Simulation summary

- copper phosphide (CuP) (Cmcm, no. 63): DFT (r2SCAN) formation energy from the elements 0.0 eV atom⁻¹
- Cu2TeSeS2 (Cmc21): DFT (r2SCAN) energy above the convex hull 77 meV per atom, atomisation energy per atom 3.21 eV atom⁻¹, calculated density 4.98 g/cm³, spin-orbit-corrected formation energy per atom -0.120 eV atom⁻¹
- cesium silver bismuth antimonide (Cs4Ag2BiSb) (Amm2, no. 38): r²SCAN+rVV10 main component Vzz of the EFG tensor at Ag -19.7 ×10²¹ V/m², Ag quadrupolar asymmetry parameter ηQ 0.03, main component Vzz of the EFG tensor at Bi -25.3 ×10²¹ V/m², Bi quadrupolar asymmetry parameter ηQ 0.57, magnitude of CQ(Bi) 258 MHz, highest pure quadrupole resonance frequency of bismuth 41.9 MHz
- magnesium selenate (Pnma, no. 62), Dy substitutional on Mg, μi fixed by the host's decomposition phases: r²SCAN with HSE06 band edges E_form at the VBM (q = +1) -1.77 eV, E_form at the VBM (q = -1) 6.83 eV
- Sn3CGe2 (I-4m2, no. 119): hybrid DFT (HSE06) minimum optical phonon frequency ω_min at the Γ point (imaginary modes negative) 52.44 cm-1
- intermetallic Ta4Mo3 (R-3m, no. 166), fixed V4Mo3 cell: DFT-PBEsol electrical resistivity at 300 K 4 micro-ohm cm
- glassy GaO (atomic ratio Ga:O = 40:60), H substitutional on O, avg. over sites: hybrid DFT (HSE06) (remark: this method failed its lab check; a learned potential made the glass; often metastable) transition level ε(+/0) measured from the VBM 4.33 eV, transition level ε(+/0) measured down from the CBM -0.57 eV
- AgNi2AlO4 (I-42m), +2.4% biaxial strain in the (110) plane, other dimensions held: hybrid DFT (HSE06) calculated band-gap energy 2.0 eV
- P63/mmc TaS2(0001) on Pbcn MgTe2O5(110): r²SCAN+rVV10 (remark: this method failed a lab check: work of separation) interfacial work of separation 0.263 J m⁻²
- EuCrAmSnO6 (F-43m, no. 216): hybrid DFT (HSE06) maximum absolute local magnetic moment on Eu (atomic-sphere integration) 6.76 μ_B, maximum absolute local magnetic moment on Am (atomic-sphere integration) 5.92 μ_B, maximum absolute local magnetic moment on Cr (atomic-sphere integration) 2.39 μ_B
- Ti2AsF (Pc): r²SCAN+rVV10 (remark: the magnetic order is undecided) maximum on-site magnetic moment 0.68 μ_B, magnetisation μ0M 0.06 T, magnitude of the spin polarisation P at the Fermi energy 16 %, energetic preference for ferromagnetism over the lowest-lying alternative ordering 0.0 meV per magnetic atom
- MoOs3 (P63/mmc): DFT (r2SCAN) Mo 4d PDOS per atom integrated over occupied states 5.2, Mo 4d-band center vs. EF (occupied states) -3.01 eV, Os 5d PDOS per atom integrated over occupied states 6.8, Os 5d-band center vs. EF (occupied states) -3.33 eV